{"compound": "Cu3Mg3MnO8", "space_group": "C2/m", "method": "r2SCAN+rVV10", "unit-cell volume (Z = 2) [Å³]": 298.5}
{"compound": "Cs2SiF6", "space_group": "Fm-3m, cubic", "method": "DFT (LDA)", "unit cell volume (Z = 4) [Å³]": 640.6}
{"compound": "CdCoF4", "space_group": "Cmmm, orthorhombic", "method": "PET-OMat-S (machine-learned potential)", "cell volume [Å³]": 168.3, "number of formula units Z": 2}
{"compound": "V2O5", "space_group": "P4mm, tetragonal", "method": "hybrid DFT (HSE06)", "conventional cell volume (Z = 2) [Å³]": 196.8}
{"compound": "Sm5Mg12Ru4Cd3", "space_group": "Cmmm, orthorhombic", "method": "DFT (r2SCAN)", "unit-cell volume [Å³]": 1049, "number of formula units Z": 2}
{"compound": "Zn4CuGaAs", "space_group": "P4/mmm, tetragonal", "method": "DFT (PBEsol)", "volume of the unit cell (Z = 1) [Å³]": 108.6}
{"compound": "GaAs", "method": "DFT (PBEsol)", "conventional cell volume [Å³]": 181.6, "number of atoms in the cell": 8}
{"compound": "Al2InGaTeSe3", "space_group": "Cm", "method": "r2SCAN+D3(BJ)-ATM", "unit cell volume [Å³]": 443.4, "number of formula units Z": 2}
{"compound": "SrO2", "space_group": "Immm", "method": "SevenNet-0 (machine-learned potential)", "volume of the unit cell [Å³]": 92.72, "number of formula units Z": 2, "volume per atom [Å³]": 15.45}
{"compound": "Sc4Fe2InAl", "space_group": "Pmmm, orthorhombic", "method": "PET-OMat-S (machine-learned potential)", "unit-cell volume [Å³]": 144.4, "number of formula units Z": 1}
{"compound": "CsCl-type RuV", "method": "DFT (PBE)", "unit cell volume [Å³]": 27.09, "number of formula units Z": 1}
{"compound": "CsRb5C2O6F2", "space_group": "Pm, monoclinic", "method": "HISS+SOC", "volume of the conventional unit cell [Å³]": 312.6, "number of formula units Z": 1}
{"compound": "BaFe2OS2", "space_group": "Pmmn, orthorhombic", "method": "DFT (PBEsol)", "volume of the conventional unit cell (12 atoms) [Å³]": 236.1}
{"compound": "ZrNbGa", "space_group": "P4/nmm", "method": "DFT (r2SCAN)", "unit cell volume (6 atoms) [Å³]": 113.5}
{"compound": "Cr2Rh9Pd", "space_group": "P4/mmm, tetragonal", "method": "DFT (r2SCAN)", "cell volume (Z = 1) [Å³]": 164.5}
{"compound": "Fe2CoNi4", "space_group": "I4/mmm, tetragonal", "method": "DFT (PBEsol)", "cell volume V [Å³]": 148.2, "number of atoms in the cell": 14, "volume per atom [Å³]": 10.59}